DFT results

N2 O3 Ti3 (space group Cm); r2SCAN meta-GGA; S_vib at 50 K 3.2 J/(mol K); S_vib at 100 K 21.6 J/(mol K); S_vib at 200 K 74.4 J/(mol K); S_vib at 298 K 124.8 J/(mol K); S_vib at 600 K 240.8 J/(mol K); S_vib at 1000 K 336.8 J/(mol K)